DFT results

When Ca2Pd(PO4)2 (No. 12) is calculated with r²SCAN, the electron mass (along b) is 0.83 m_e.
We ran r²SCAN on BaAu4Sn (No. 12) and found that its plasma frequency is 3.39 eV, its rms Fermi velocity is 5.21 ×10⁵ m/s, its resistivity times mean free path is 24.1 ×10⁻¹⁶ Ω m², its lowest plasma frequency is 3.10 eV, its highest plasma frequency is 3.65 eV and its resistivity times mean free path along best axis is 21.3 ×10⁻¹⁶ Ω m².
When HoAu2 (I4/mmm) is calculated with r²SCAN, the mean Bader basin volume (Ho) is 14.8 Å³ and the mean Bader basin volume (Au) is 23.3 Å³.
We ran HSE06 on the Mg-N pair (Mg_Al–N_O) in alpha-aluminum(III) oxide (remark: Mg_Al–N_O(+4) can rearrange into a lower defect; Mg_Al–N_O(+4) may not be converged; N_O(+4) may not be converged) and found that its binding energy (positive if they attract) (Fermi level at the valence band's top) is 1.68 eV.
We ran HSE06 on KAcTiS4 (No. 11) and found that its calculated least direct gap is 3.23 eV, its calculated band gap with spin-orbit coupling is 3.14 eV and its calculated least direct gap with spin-orbit coupling is 3.22 eV.
We ran optPBE-vdW on Cd5Cu (No. 164) and found that its density of states within about 0.2 eV of the Fermi level is 0.324 states/eV per atom.
We ran rMS-RPBEl on HfZr4Al (No. 38) and found that its density of states within about 0.4 eV of the Fermi level is 0.908 states/eV per atom and its energy of mixing from Hf5Al and Zr5Al in the P-62m structure is 0.803 meV/atom.
When a Mo antisite on the Te site (Mo_Te) in molybdenum(IV) telluride (No. 187) (Wyckoff position 2g (0, 0, 0.24)) is calculated with r2SCAN+rVV10 with HSE06 band edges (remark: further charges may be stable), the zero phonon line (hole capture at charge -1) is 0.79 eV, the relaxation energy (hole capture at charge -1) is 0.14 eV, the mean phonon energy (hole capture at charge -1) is 18 meV, the lower bound on the Huang Rhys factor (hole capture at charge -1) is 8.1, the classical barrier to nonradiative capture (hole capture at charge -1) is 0.73 eV and the emission peak if radiative (hole capture at charge -1) is 0.65 eV.
We ran r²SCAN on NdPt (Cmcm) and found that its electron phonon coupling lambda is 0.35, its three lowest branches share of lambda is 40 %, its superconducting temperature without 4f moments is 0.00 K, its superconducting temperature anisotropic without 4f moments is 0.00 K, its Sommerfeld coefficient with phonon enhancement is 4.0 mJ/(K² mol of formula units) and its states of both spins at Fermi level is 0.62 per eV per atom.
We ran r²SCAN on MnPd14Au (No. 123) and found that its plasma frequency is 4.77 eV, its rms Fermi velocity is 3.47 ×10⁵ m/s, its resistivity times mean free path is 9.92 ×10⁻¹⁶ Ω m², its lowest plasma frequency is 4.28 eV, its highest plasma frequency is 4.99 eV and its resistivity times mean free path along best axis is 9.23 ×10⁻¹⁶ Ω m².
When nickel sulphide (No. 221) is calculated with r²SCAN, the bulk modulus is 103 GPa. In the lab, NiS (NiAs type, P63/mmc) shows a bulk modulus of 156 GPa (isothermal, powder XRD).
When Sc2Ru (No. 139) is calculated with r²SCAN, the colour CIELAB (L*) is 71, the colour CIELAB (a*) is 2, the colour CIELAB (b*) is 1 and the colour CIELAB (C*) is 2.